Calculated properties

| Compound | Symmetry | expt. | Theory | Remark | Result |
|---|---|---|---|---|---|
| Zr₂OS₃ | C2/m | - | DFT-r2SCAN | - | calculated smallest valence-to-conduction band separation at the same k-point 1.61 eV |
| wurtz-kesterite CZSiS | - | Cu2ZnSiS4 (orthorhombic, wurtzite-derived, Pmn21): band gap 3.25 eV; Cu2ZnSiS4 (wurtz-stannite, Pmn21): smallest direct gap 3.39 eV (single crystal, E perpendicular to c, extrapolated to 0 K, piezoreflectance) | DFT-HSE06 | - | calculated smallest valence-to-conduction band separation at the same k-point 3.06 eV; calculated band-gap energy (incl. SOC) 3.05 eV |
| Ag₃CrBr₂Cl₆ | C2/m | - | DFT-HSE06 | - | calculated smallest valence-to-conduction band separation at the same k-point 0.63 eV |
| α-ZnP2O6 | C2/c | - | DFT-HSE06 | - | calculated smallest valence-to-conduction band separation at the same k-point 7.13 eV; calculated band-gap energy (incl. SOC) 7.08 eV |
| Tb₇NiI₁₂ | R-3 | - | DFT-HSE06 | 4f levels left out | calculated smallest valence-to-conduction band separation at the same k-point 0.50 eV |
| double perovskite strontium zinc tungstate | P2₁/c | - | DFT-HSE06 | - | calculated smallest valence-to-conduction band separation at the same k-point 4.79 eV |
| CrVMo2O6 | R3 | - | DFT-HSE06 | - | calculated smallest valence-to-conduction band separation at the same k-point 2.05 eV |
| Li3NbO3 | P3 | - | DFT-r2SCAN | - | calculated smallest valence-to-conduction band separation at the same k-point 1.26 eV |
| CsTlBeBr4 | P21/m | - | r²SCAN+rVV10 | - | calculated smallest valence-to-conduction band separation at the same k-point 4.02 eV; calculated band-gap energy (incl. SOC) 3.60 eV |
| TeS7Cl2 | Pnma | - | DFT-HSE06 | - | calculated smallest valence-to-conduction band separation at the same k-point 3.01 eV; calculated band-gap energy (incl. SOC) 2.92 eV; calculated spin-orbit-corrected direct band-gap energy 2.94 eV |
| Pb2HfTiO6 | R3 | - | DFT-HSE06 | - | calculated smallest valence-to-conduction band separation at the same k-point 4.00 eV; calculated band-gap energy (incl. SOC) 3.25 eV |
| PrOF | R-3m | - | DFT-HSE06 | 4f levels left out | calculated smallest valence-to-conduction band separation at the same k-point 5.92 eV |
| rock-salt InN | Fm-3m | InN (wurtzite, P63mc): band gap 0.67 eV (300 K) | DFT-HSE06 | - | calculated smallest valence-to-conduction band separation at the same k-point 1.82 eV |
| Cs₂PaSnTe₄ | P2/m | - | DFT-HSE06 | - | calculated smallest valence-to-conduction band separation at the same k-point 1.46 eV |
| C13H20N2O | P-1 | - | DFT-HSE06 | - | calculated smallest valence-to-conduction band separation at the same k-point 5.29 eV; calculated band-gap energy (incl. SOC) 5.29 eV |
| LiVO₂(TeO₃) | P2₁2₁2₁ | - | DFT-HSE06 | - | calculated smallest valence-to-conduction band separation at the same k-point 4.07 eV; calculated band-gap energy (incl. SOC) 4.00 eV; calculated spin-orbit-corrected direct band-gap energy 4.04 eV |
| CuAlP₂Se₆ | R3 | - | r²SCAN+rVV10 | - | calculated smallest valence-to-conduction band separation at the same k-point 1.67 eV |
| Mg₂VN₃ | Cc | - | DFT-HSE06 | - | calculated smallest valence-to-conduction band separation at the same k-point 3.01 eV |
| Cd₇P₂O₄S₆F₄ | P-4 | - | DFT-HSE06 | - | calculated smallest valence-to-conduction band separation at the same k-point 2.43 eV |
| GaBr₃ (gallium(III) bromide) | P2₁/c | - | OFR2 | - | calculated smallest valence-to-conduction band separation at the same k-point 3.33 eV |
| C7H5F2NO2 | P212121 | - | DFT-HSE06 | - | calculated smallest valence-to-conduction band separation at the same k-point 4.92 eV; calculated band-gap energy (incl. SOC) 4.86 eV |
| LiInS₂ (lithium indium sulfide) | Pna2₁ | band gap 3.57 eV (orthorhombic, direct), band gap 3.56 eV (298 K) | DFT-HSE06 | - | calculated smallest valence-to-conduction band separation at the same k-point 3.32 eV; calculated band-gap energy (incl. SOC) 3.30 eV |
| Tl₂ReF₇ | C2/c | - | DFT-HSE06 | - | calculated smallest valence-to-conduction band separation at the same k-point 4.01 eV |
| Na₂ErSbTe₄ | P2/m | - | DFT-HSE06 | 4f levels left out | calculated smallest valence-to-conduction band separation at the same k-point 1.69 eV; calculated band-gap energy (incl. SOC) 1.33 eV; calculated spin-orbit-corrected direct band-gap energy 1.51 eV |
| LiPaMoO₄ | C2/m | - | r²SCAN+U | - | calculated smallest valence-to-conduction band separation at the same k-point 1.28 eV; calculated band-gap energy (incl. SOC) 1.16 eV |
| K₂EuSiSe₅ | P2₁/c | band gap 2.0 eV (monoclinic) | PBE0 | - | calculated smallest valence-to-conduction band separation at the same k-point 2.98 eV |
| Fe₁₅Ge₈O₃₆ | P-1 | - | DFT-HSE06 | - | calculated smallest valence-to-conduction band separation at the same k-point 1.44 eV |
| SrYAgSeS₂ | Cmcm | - | DFT-r2SCAN | - | calculated smallest valence-to-conduction band separation at the same k-point 2.05 eV |
| SrAgCdF₆ | C2 | - | DFT-HSE06 | - | calculated smallest valence-to-conduction band separation at the same k-point 2.90 eV |
| Sr2OSe | Pmmn | - | DFT-HSE06 | - | calculated smallest valence-to-conduction band separation at the same k-point 3.21 eV; crystallographic density Dx 4.55 g/cm3; ΔE vs. competing phases 43 meV atom⁻¹ |
| Cs₂GeO₂S | C2/m | - | DFT-HSE06 | - | calculated smallest valence-to-conduction band separation at the same k-point 4.37 eV; calculated band-gap energy (incl. SOC) 4.37 eV |
| BaSn2O3 | Pca21 | - | r²SCAN+rVV10 | - | calculated smallest valence-to-conduction band separation at the same k-point 1.55 eV; calculated band-gap energy (incl. SOC) 1.50 eV |